Zn5S2SeTe2 (space group R3m) was studied in PET-OMat-S (machine-learned potential), where its volume of the unit cell (hexagonal axes) equals 735.4 Å³ and its number of formula units Z equals 3.

Mg2GeSe4 (space group I-42m) was studied in PET-OMat-S (machine-learned potential), where its volume of the unit cell equals 397.9 Å³, its number of atoms in the cell equals 14 and its volume per atom equals 28.42 Å³.

Nb4CN3 (space group Cmmm) was studied in GGA-PBE, where its volume of the unit cell equals 175.3 Å³ and its number of formula units Z equals 2.

Within SevenNet-l3i5 (machine-learned potential), IrTi7 (space group Fm-3m) is found to have a volume of the unit cell of 535.0 Å³, a number of formula units Z of 4 and a volume per atom of 16.72 Å³.